Task: estimate the r2SCAN+rVV10 result for ZnCd2CaSe4 (I-4, tetragonal).
Answer: D_calc 4.75 g/cm³, formation energy ΔEcp relative to the most competing phases 120 meV per atom and cohesive energy (E_coh) 3.21 eV atom⁻¹

Task: estimate the r2SCAN+U result for VCoNiNaO6 (C2, monoclinic).
Answer: D_calc 3.96 g/cm³ and formation energy ΔEcp relative to the most competing phases 103 meV per atom

Q: What does r2SCAN meta-GGA give for Ca2NiSi3 (Pmmn)?
A: The D_calc is 3.26 g/cm³, the formation energy ΔEcp relative to the most competing phases is 16 meV per atom, the cohesive energy (E_coh) is 4.40 eV atom⁻¹ and the electronic density of states at the Fermi level N(EF) is 0.34 per eV per atom.

Q: What does r2SCAN meta-GGA give for ZrSc2O5 (P-1, triclinic) (no spin)?
A: The D_calc is 4.58 g/cm³ and the cohesive energy (E_coh) is 7.26 eV atom⁻¹.

Task: estimate the r2SCAN meta-GGA result for InPdRhCa (F-43m, cubic) (remark: elastically unstable).
Answer: D_calc 8.30 g/cm³

Task: estimate the r2SCAN meta-GGA result for AuTaO4 (Cmmm).
Answer: D_calc 8.73 g/cm³, formation energy ΔEcp relative to the most competing phases 129 meV per atom and cohesive energy (E_coh) 5.52 eV atom⁻¹

Q: What does r2SCAN+rVV10 give for NdTmTe3 (Pnma)?
A: The D_calc is 7.35 g/cm³ and the formation energy ΔEcp relative to the most competing phases is 94 meV per atom.

Task: estimate the r2SCAN+U+rVV10 result for VAsO4F (Pnma, orthorhombic).
Answer: D_calc 3.95 g/cm³ and formation energy ΔEcp relative to the most competing phases 13 meV per atom

Task: estimate the r2SCAN meta-GGA result for NiV12 (R-3m, rhombohedral).
Answer: D_calc 6.36 g/cm³, formation energy ΔEcp relative to the most competing phases 99 meV per atom, cohesive energy (E_coh) 4.62 eV atom⁻¹ and electronic density of states at the Fermi level N(EF) 0.72 per eV per atom

Task: estimate the HSE06 hybrid DFT result for HfCdAu2Se2Te2 (Fmm2, orthorhombic).
Answer: D_calc 7.579 g/cm³, mean nearest-neighbour (NN) spacing 2.636 Å, unit-cell parameter a 8.860 Å, lattice parameter b 8.922 Å, unit-cell edge length c 12.17 Å and average nearest-neighbor distance at the 4-coordinate Au site 2.689 Å

Q: What does r2SCAN meta-GGA give for ZrZn8Mg30O40 (P3, trigonal)?
A: The D_calc is 4.35 g/cm³, the formation energy ΔEcp relative to the most competing phases is 94 meV per atom and the cohesive energy (E_coh) is 4.95 eV atom⁻¹.

Q: What does r2SCAN meta-GGA give for TiCaF6 (Fm-3m, cubic)?
A: The D_calc is 2.40 g/cm³ and the cohesive energy (E_coh) is 5.42 eV atom⁻¹.

Task: estimate the r2SCAN+rVV10 result for amorphous Ge20Te51Se29 (remark: a learned potential made the glass).
Answer: material density 5.018 g/cm³, modulus of elasticity 18.105 GPa, mean number of nearest neighbours 2.467, mean nearest-neighbour bond distance 2.578 Å and energy of formation ΔEf -0.024 eV atom⁻¹

Q: What does r2SCAN meta-GGA give for RuBiS (Pc, monoclinic)?
A: The D_calc is 9.60 g/cm³, the formation energy ΔEcp relative to the most competing phases is 76 meV per atom and the cohesive energy (E_coh) is 4.13 eV atom⁻¹.

Q: What does r2SCAN+rVV10 give for MoCdTe2 (R-3c, rhombohedral)?
A: The D_calc is 6.76 g/cm³, the formation energy ΔEcp relative to the most competing phases is 195 meV per atom, the cohesive energy (E_coh) is 3.28 eV atom⁻¹ and the electronic density of states at the Fermi level N(EF) is 0.29 per eV per atom.

Q: What does r2SCAN meta-GGA give for Al3VZr2 (P6_3/mmc, hexagonal)?
A: The D_calc is 4.86 g/cm³, the formation energy ΔEcp relative to the most competing phases is 9 meV per atom, the cohesive energy (E_coh) is 5.00 eV atom⁻¹ and the electronic density of states at the Fermi level N(EF) is 0.20 per eV per atom.

Q: What does r2SCAN meta-GGA give for Fe44Co36B20 glass (remark: a learned potential made the glass)?
A: The material density is 7.765 g/cm³, the mean number of nearest neighbours is 12.185, the mean nearest-neighbour bond distance is 2.443 Å and the energy of formation ΔEf is 0.004 eV atom⁻¹.

Task: estimate the a learned potential result for amorphous Sb25Ge17Si10S48.
Answer: mass density ρm 3.605 g/cm³, atomic density 35.596 atoms/nm³ and mean number of nearest neighbours per atom 2.831

Q: What does r2SCAN meta-GGA give for Sc2MgS4 (Cmc2_1, orthorhombic)?
A: The D_calc is 2.99 g/cm³, the formation energy ΔEcp relative to the most competing phases is 70 meV per atom and the cohesive energy (E_coh) is 5.08 eV atom⁻¹.

Task: estimate the r2SCAN meta-GGA result for SnGe2O6 (C2/c, monoclinic).
Answer: D_calc 4.99 g/cm³, formation energy ΔEcp relative to the most competing phases 87 meV per atom and cohesive energy (E_coh) 4.83 eV atom⁻¹

Q: What does r2SCAN meta-GGA give for RbScO2 (R-3m)?
A: The D_calc is 4.60 g/cm³, the formation energy ΔEcp relative to the most competing phases is -22 meV per atom and the cohesive energy (E_coh) is 5.53 eV atom⁻¹.

Task: estimate the r2SCAN meta-GGA result for MnK2S2 (Ibam, orthorhombic).
Answer: D_calc 2.46 g/cm³, formation energy ΔEcp relative to the most competing phases -41 meV per atom and cohesive energy (E_coh) 3.52 eV atom⁻¹

Task: estimate the r2SCAN meta-GGA result for SnMg2Rb4Si (Amm2, orthorhombic).
Answer: D_calc 2.734 g/cm³, mean nearest-neighbour (NN) spacing 3.220 Å, unit-cell parameter a 6.592 Å, lattice parameter b 11.34 Å, unit-cell edge length c 8.732 Å and average nearest-neighbor distance at the 15-coordinate Rb site 4.158 Å

Q: What does r2SCAN+rVV10 give for Ge20As30Te40Se10 glass (remark: a learned potential made the glass)?
A: The material density is 5.133 g/cm³, the modulus of elasticity is 21.4 GPa, the mean number of nearest neighbours is 2.72, the mean nearest-neighbour bond distance is 2.572 Å and the energy of formation ΔEf is 0.0436 eV atom⁻¹.